{"formula": "Y6RhZn5", "sg": "C2/m, #12", "xc": "HSE06", "density of states N(E) averaged over approximately E_F ± 0.4 eV [states/eV per atom]": 0.529}
{"formula": "B2 WMo", "sg": "Pm-3m, #221", "xc": "r²SCAN, from the Fermi surface", "mean plasma energy ħω_p [eV]": 7.28}
{"formula": "K4LiPa3Se8", "sg": "R-3m, #166", "xc": "r²SCAN+rVV10", "EFG V_zz (Li) [×10²¹ V/m²]": 0.01}
{"formula": "Zr3Ru", "sg": "Cmcm, #63", "xc": "r2SCAN", "ε_2^inter(0.5 eV)": 105, "ε_2^inter(0.75 eV)": 63, "ε_2^inter(1 eV)": 38, "ε_2^inter(1.25 eV)": 29, "ε_2^inter(1.5 eV)": 28, "ε_2^inter(2 eV)": 22}
{"formula": "Fe8Co2Ga", "sg": "C2/m", "xc": "r2SCAN", "compression modulus [GPa]": 175}
{"formula": "wurtzite GaN", "sg": "P63mc", "case": "S on N's site next to Sc on Ga's site", "xc": "r2SCAN", "ΔE relative to the closest pair (lowest found, q = +1, d = 3.23 Å) [eV]": -0.18, "ΔE relative to the closest pair (lowest found, q = +1, d = 3.73 Å) [eV]": -0.02, "ΔE relative to the closest pair (lowest found, q = +1, d = 3.74 Å) [eV]": 0.00, "ΔE relative to the closest pair (lowest found, q = +1, d = 4.54 Å) [eV]": 0.07}
{"formula": "CaSc4S6", "sg": "Cmcm, #63", "xc": "HSE06", "calculated bandgap energy [eV]": 0.00}
{"formula": "LiTa3O8", "sg": "P21/c, #14", "case": "p-type carriers", "xc": "r²SCAN + SOC", "S (300 K, doping 1e+18 cm⁻³) [μV K⁻¹]": 663, "S (300 K, doping 1e+19 cm⁻³) [μV K⁻¹]": 465, "S (300 K, doping 1e+20 cm⁻³) [μV K⁻¹]": 269}
{"formula": "LiZnPSe4", "sg": "I-4, #82", "xc": "r²SCAN+rVV10", "phonon free energy F_ph(50 K) [meV per atom]": 36, "phonon free energy F_ph(100 K) [meV per atom]": 32, "phonon free energy F_ph(200 K) [meV per atom]": 12, "phonon free energy F_ph(298 K) [meV per atom]": -18, "phonon free energy F_ph(600 K) [meV per atom]": -152, "phonon free energy F_ph(1000 K) [meV per atom]": -387}
{"formula": "LiZn2GaS4", "sg": "I-42m, #121", "xc": "LDA", "cell volume per atom [Å^3/atom]": 18.8}
{"formula": "Ce3Si2S8I", "sg": "C2/c", "xc": "r2SCAN", "electron occupation of the 5d subshell per cerium atom": 1.6, "electron occupation of the 4f subshell per cerium atom": 1.2, "barycentre of the filled part of the Ce 4f band referenced to the valence band edge E_v [eV]": -0.21, "electron occupation of the 3p subshell per silicon atom": 2.2, "electron occupation of the 3p subshell per sulfur atom": 4.6, "barycentre of the filled part of the S 3p band referenced to the valence band edge E_v [eV]": -3.11}
{"formula": "Cu3CrO6", "sg": "R-3, #148", "xc": "r2SCAN", "D_calc [g/cm^3]": 5.86}
{"formula": "magnesium antimonide", "sg": "C2/m, #12", "xc": "r2SCAN", "net spin moment [μB/atom]": 0.00}
{"formula": "Fm-3m Pd(100) on I4/mmm Ca4P2O(001)", "xc": "r²SCAN+rVV10 with HSE06 band edges", "remark": "this method failed a lab check: a barrier's change between two metals on one substrate", "electron injection barrier [eV]": 0.748, "hole injection barrier [eV]": 1.29}
{"formula": "potassium hexabromohafnate", "sg": "P21/c, #14", "xc": "r²SCAN+rVV10", "electron effective mass at 2° from c* [mₑ]": 2.6, "effective mass of electrons along the crystallographic b axis [mₑ]": 3.4, "electron effective mass at 2° from the a axis [mₑ]": 3.7}
{"formula": "Ti5Si2Bi", "sg": "I4/mcm, #140", "xc": "r2SCAN", "net spin moment [μB/atom]": 0.00}
{"formula": "Cs3AgCd2F9", "sg": "P-3m1, #164", "xc": "r2SCAN", "cell volume per atom [Å^3/atom]": 17.8}
{"formula": "TaWB", "sg": "Cmcm", "case": "(001) surface, ending in half a plane of TaWB over TaWB", "xc": "r2SCAN", "shift of the outer W atoms toward the vacuum, relative to the slab midplane [angstrom]": -0.19, "shift of the outer B atoms toward the vacuum, relative to the slab midplane [angstrom]": -0.19, "shift of the outer Ta atoms toward the vacuum, relative to the slab midplane [angstrom]": -0.16}
{"formula": "Cu3ZnAl2", "sg": "Imma, #74", "xc": "r2SCAN", "rigidity modulus [GPa]": 54.3, "Young's modulus [GPa]": 144, "transverse contraction ratio": 0.33, "D_calc [g/cm^3]": 6.76, "bulk modulus [GPa]": 138, "A_U": 6.6}
{"formula": "PdCu4Zn", "sg": "C2/m, #12", "xc": "r2SCAN", "second-order elastic constant C46 [GPa]": 7.3}
{"formula": "C6H8GdNO9S", "sg": "P-1, #2", "xc": "r²SCAN+rVV10", "E_hull [meV per atom]": 99, "cohesive energy per atom [eV atom⁻¹]": 5.06, "D_calc [g/cm^3]": 2.57}
{"formula": "hafnium germanate", "sg": "I-4m2, #119", "xc": "HSE06", "remark": "doubtful: two programs disagree under PBEsol", "E_f [eV atom⁻¹]": -2.55}
{"formula": "La2Mg4CoPt", "sg": "Amm2, #38", "xc": "r2SCAN", "EFG V_zz (Co) [×10²¹ V/m²]": -4.69, "Co NQCC (absolute value) [MHz]": 47.7, "frequency of the uppermost Co NQR line [MHz]": 10.1}
{"formula": "film of crystalline Ti on HfSiO4, with 2 interfacial O atoms per nm²", "xc": "r2SCAN", "remark": "a learned potential made the glass", "separated-electrode WF [eV]": 4.015, "work per unit area to separate the interface without relaxation [J/m²]": 3.357}